Calculated properties

At the PBEsol+DMFT level, TaNiSi (space group R-3m) shows an electronic specific heat coefficient Cel/T of 3.843 mJ/(mol K²).
According to r²SCAN, MoRu₂Zn (space group P4/mmm) has an energy above the convex hull of 45 meV atom⁻¹, a cohesive energy of 4.99 eV per atom, a density of states at the Fermi level of 0.64 per eV per atom, a band-structure Sommerfeld coefficient γ_band of 6.00 mJ/(mol K²) and a calculated density of 10.76 g/cm3.
According to r²SCAN, Fe₈Ge₂B₃ (space group Pmmn) has an energy above the convex hull of 35 meV atom⁻¹, a cohesive energy of 5.04 eV per atom, a density of states at the Fermi level of 0.46 per eV per atom, a band-structure Sommerfeld coefficient γ_band of 14.0 mJ/(mol K²) and a calculated density of 7.68 g/cm3.
At the r2SCAN+U level, LiCoF₄ (space group P2₁/c) shows an entropy of lattice vibrations at 50 K of 6.0 J/(mol K), an entropy of lattice vibrations at 100 K of 28.8 J/(mol K), an entropy of lattice vibrations at 200 K of 82.8 J/(mol K), an entropy of lattice vibrations at 298 K of 127.8 J/(mol K), an entropy of lattice vibrations at 600 K of 222.0 J/(mol K) and an entropy of lattice vibrations at 1000 K of 295.8 J/(mol K).
At the r²SCAN level, Ca₂Pt₇Al₁₂ (space group P6̄) shows an energy above the convex hull of 14 meV atom⁻¹, a cohesive energy of 5.16 eV per atom, a density of states at the Fermi level of 0.32 per eV per atom, a band-structure Sommerfeld coefficient γ_band of 16.0 mJ/(mol K²), a calculated density of 8.30 g/cm3 and a DFT+SOC formation energy of -1.001 eV per atom.
At the r²SCAN level, ZrTi₅Zn₆ (space group Immm) shows an energy above the convex hull of 38 meV atom⁻¹, a cohesive energy of 3.40 eV per atom, a density of states at the Fermi level of 0.27 per eV per atom, a band-structure Sommerfeld coefficient γ_band of 7.6 mJ/(mol K²) and a calculated density of 6.33 g/cm3.
According to r²SCAN, Na3BiO3 (space group I-43m) has a Cv(50 K) of 31.5 J/(mol K), a Cv(100 K) of 81.2 J/(mol K), a Cv(200 K) of 131.6 J/(mol K), a Cv(298 K) of 150.5 J/(mol K), a Cv(600 K) of 168.0 J/(mol K) and a Cv(1000 K) of 172.2 J/(mol K).
According to r²SCAN, ZrRhCuGa (space group F4̄3m) has an energy above the convex hull of 105 meV atom⁻¹, a cohesive energy of 5.04 eV per atom, a density of states at the Fermi level of 0.64 per eV per atom, a band-structure Sommerfeld coefficient γ_band of 6.04 mJ/(mol K²) and a calculated density of 8.86 g/cm3.
At the PBEsol+DMFT level, Ti2RuRhCo2Al2 (space group P-4m2) shows an electronic specific heat coefficient Cel/T of 13.920 mJ/(mol K²).
According to r²SCAN, EuOs₂P₂ (space group I4/mmm) has an entropy of lattice vibrations at 50 K of 24.0 J/(mol K), an entropy of lattice vibrations at 100 K of 61.0 J/(mol K), an entropy of lattice vibrations at 200 K of 119.5 J/(mol K), an entropy of lattice vibrations at 298 K of 162.0 J/(mol K), an entropy of lattice vibrations at 600 K of 244.5 J/(mol K) and an entropy of lattice vibrations at 1000 K of 307.0 J/(mol K).
At the r²SCAN level, NiPd3 (space group Pmm2) shows an energy above the convex hull of 76 meV atom⁻¹, a cohesive energy of 4.19 eV per atom, a density of states at the Fermi level of 1.08 per eV per atom, a band-structure Sommerfeld coefficient γ_band of 10.24 mJ/(mol K²) and a calculated density of 11.05 g/cm3.
According to r²SCAN, Mo₂Ni₃Ir₄ (space group C2/m) has an energy above the convex hull of 67 meV atom⁻¹, a cohesive energy of 6.14 eV per atom, a density of states at the Fermi level of 0.97 per eV per atom, a band-structure Sommerfeld coefficient γ_band of 20.61 mJ/(mol K²), a calculated density of 15.78 g/cm3 and a DFT+SOC formation energy of -0.180 eV per atom.
At the PBEsol+DMFT at 600 K with a fixed double counting, paramagnetic level, FeB-type manganese monoboride (space group Pnma) shows a DMFT bandgap Eg in the PM phase of 0.0 eV, a mass enhancement m*/m from DFT+DMFT of 3.23, a DMFT Sommerfeld coefficient Cel/T per formula unit of 21.2 mJ/(mol K²), a largest instantaneous local magnetic moment along one axis from DMFT of 2.27 Bohr magnetons and a maximum single-axis long-lived local moment of the paramagnetic phase from DMFT of 1.31 Bohr magnetons. Experiment gives MnB (Pnma) a band gap of 0 eV (a metal, no gap) and a Sommerfeld coefficient of 5.48 mJ/(mol K²).
At the r²SCAN level, Ta₃W₅ (space group Im3̄m) shows an energy above the convex hull of 17 meV atom⁻¹, a cohesive energy of 8.06 eV per atom, a density of states at the Fermi level of 0.45 per eV per atom, a band-structure Sommerfeld coefficient γ_band of 8.56 mJ/(mol K²), a calculated density of 18.36 g/cm3 and a DFT+SOC formation energy of -0.100 eV per atom.
At the r²SCAN level, V₃Ag (space group Cmmm) shows an energy above the convex hull of 147 meV atom⁻¹, a cohesive energy of 4.07 eV per atom, a density of states at the Fermi level of 0.93 per eV per atom, a band-structure Sommerfeld coefficient γ_band of 8.80 mJ/(mol K²) and a calculated density of 7.53 g/cm3.
According to r2SCAN+rVV10, amorphous Ga–Sb–Se (28 at.% Ga, 12 at.% Sb and 60 at.% Se) (remark: a learned potential made the glass) has a lattice vibrational entropy at 300 K of 4.77 k_B per atom and a ZPE of 26.7 meV atom⁻¹.